Simulation summary

r2SCAN+U and HSE06 run on Ag3NiF6 (space group P21/c) finished: high-frequency relative permittivity = 3.46, ionic dielectric constant = 4.54, n = 1.86, linear birefringence = 0.278, below-gap reflectance = 0.091, electronic part of the polarisability (αel) = 14.4 Å³ per formula unit
r2SCAN and r2SCAN+rVV10 run on As1 In1 Se1 (space group Pnma, No. 62) finished: high-frequency relative permittivity = 9.49, ionic dielectric constant = 3.07, n = 3.08, linear birefringence = 0.265, below-gap reflectance = 0.260, electronic part of the polarisability (αel) = 14.2 Å³ per formula unit
HSE06 run on AgGaGeSe4 (space group I-4) finished: high-frequency relative permittivity = 7.11, n = 2.67, linear birefringence = 0.017, below-gap reflectance = 0.207, electronic part of the polarisability (αel) = 27.8 Å³ per formula unit
r2SCAN run on Ag1 O1 P1 Th1 (space group P4/nmm, No. 129) finished: high-frequency relative permittivity = 12.8, ionic dielectric constant = 27.2, n = 3.58, linear birefringence = 0.620, below-gap reflectance = 0.318, electronic part of the polarisability (αel) = 13.3 Å³ per formula unit
HSE06 run on La2 O6 Sc1 Ti1 (space group P2_1/c, No. 14) finished: high-frequency relative permittivity = 4.64, n = 2.15, linear birefringence = 0.020, below-gap reflectance = 0.134, electronic part of the polarisability (αel) = 17.0 Å³ per formula unit
HSE06 run on TlErSe2 (space group R-3m) finished: high-frequency relative permittivity = 7.25, n = 2.69, linear birefringence = 0.152, below-gap reflectance = 0.210, electronic part of the polarisability (αel) = 18.0 Å³ per formula unit
HSE06 run on MgFeGeO4 (space group Imma) finished: high-frequency relative permittivity = 3.62, n = 1.90, linear birefringence = 0.027, below-gap reflectance = 0.097, electronic part of the polarisability (αel) = 8.10 Å³ per formula unit
HSE06 run on Li5TaO5 (space group C2/c) finished: high-frequency relative permittivity = 2.93, n = 1.71, linear birefringence = 0.060, below-gap reflectance = 0.069, electronic part of the polarisability (αel) = 10.6 Å³ per formula unit
HSE06 run on K2Hg2(SO3)Cl4 (space group P21/m) finished: high-frequency relative permittivity = 3.06, n = 1.75, linear birefringence = 0.131, below-gap reflectance = 0.074, electronic part of the polarisability (αel) = 26.9 Å³ per formula unit
HSE06 run on MgSeO3·2H2O (space group P2_1/c, No. 14) finished: high-frequency relative permittivity = 2.62, n = 1.62, linear birefringence = 0.061, below-gap reflectance = 0.056, electronic part of the polarisability (αel) = 8.91 Å³ per formula unit
HSE06 run on O8 Rh1 Ru1 Sr2 (space group P1, No. 1) finished: high-frequency relative permittivity = 6.10, n = 2.47, linear birefringence = 1.257, below-gap reflectance = 0.179, electronic part of the polarisability (αel) = 26.1 Å³ per formula unit
HSE06 run on B4 Li2 O7 (space group I4_1cd, No. 110) finished: high-frequency relative permittivity = 2.47, n = 1.57, linear birefringence = 0.055, below-gap reflectance = 0.049, electronic part of the polarisability (αel) = 9.15 Å³ per formula unit; vs experiment: refractive index = 1.5422 (at 1100 nm, along c, 293 K), size of the birefringence = 0.055 (at 1014 nm)
r2SCAN run on Ca1 Mg1 S8 Sc4 (space group R3m, No. 160) finished: high-frequency relative permittivity = 5.51, ionic dielectric constant = 7.78, n = 2.35, linear birefringence = 0.115, below-gap reflectance = 0.162, electronic part of the polarisability (αel) = 46.0 Å³ per formula unit
r2SCAN and r2SCAN+rVV10 run on β-GeS2 (space group P21/c) finished: high-frequency relative permittivity = 4.61, ionic dielectric constant = 1.85, n = 2.15, linear birefringence = 0.319, below-gap reflectance = 0.133, electronic part of the polarisability (αel) = 10.1 Å³ per formula unit; vs experiment: GeS2 (amorphous): refractive index = 2.2 (at 589 nm)
r2SCAN run on Ag2Mo3Te3O16 (space group C2) (remark: has imaginary modes) finished: high-frequency relative permittivity = 4.81, n = 2.19, linear birefringence = 0.126, below-gap reflectance = 0.139, electronic part of the polarisability (αel) = 45.7 Å³ per formula unit, maximum polar-mode LO frequency ωLO = 950 1/cm
PBEsol+U run on Lu2 O7 Ru2 (space group Fd-3m, No. 227) finished: high-frequency relative permittivity = 7.31, ionic dielectric constant = 14.3, n = 2.70, linear birefringence = 0.000, below-gap reflectance = 0.212, electronic part of the polarisability (αel) = 20.4 Å³ per formula unit
r2SCAN+U and HSE06 run on Na2Mn2O3 (space group P43212) finished: high-frequency relative permittivity = 3.45, ionic dielectric constant = 5.73, n = 1.86, linear birefringence = 0.008, below-gap reflectance = 0.090, electronic part of the polarisability (αel) = 10.1 Å³ per formula unit
r2SCAN run on Bi1 O3 Y1 (space group C2/c, No. 15) finished: high-frequency relative permittivity = 4.42, ionic dielectric constant = 18.4, n = 2.10, linear birefringence = 0.104, below-gap reflectance = 0.126, electronic part of the polarisability (αel) = 10.4 Å³ per formula unit
HSE06 run on Ba4CaTe5 (space group R-3m) finished: high-frequency relative permittivity = 5.39, n = 2.32, linear birefringence = 0.014, below-gap reflectance = 0.158, electronic part of the polarisability (αel) = 57.9 Å³ per formula unit
PBEsol run on Ba1 Ge7 N10 (space group Pc, No. 7) finished: high-frequency relative permittivity = 5.12, lowest zone-center optical phonon frequency = 23 1/cm, highest Γ-point phonon frequency including LO–TO splitting = 959 1/cm, mean polar phonon frequency = 43 1/cm
r2SCAN run on scheelite ErVO4 finished: high-frequency relative permittivity = 4.67, ionic dielectric constant = 10.8, n = 2.16, linear birefringence = 0.103, below-gap reflectance = 0.135, electronic part of the polarisability (αel) = 9.04 Å³ per formula unit
r2SCANh run on Cs2Ge4O9 (space group P63/m) finished: high-frequency relative permittivity = 3.10, lowest zone-center optical phonon frequency = 67 1/cm, highest Γ-point phonon frequency including LO–TO splitting = 972 1/cm
r2SCAN run on BaSiN2 (space group Cmce) finished: high-frequency relative permittivity = 4.90, lowest zone-center optical phonon frequency = 78 1/cm, highest Γ-point phonon frequency including LO–TO splitting = 1077 1/cm
HSE06 run on Hf3 O10 Sr4 (space group I4/mmm, No. 139) finished: high-frequency relative permittivity = 3.74, n = 1.94, linear birefringence = 0.006, below-gap reflectance = 0.102, electronic part of the polarisability (αel) = 28.1 Å³ per formula unit